Computed values

ulexite (NaCaB5O6(OH)6·5H2O) by r2SCAN+rVV10, at 300 K with vibrations → cell volume (Z = 2) 669.6 Å³
Cu2Ga2STe3 (C2) by r2SCAN+SOC → unit cell volume 398.8 Å³, number of formula units Z 2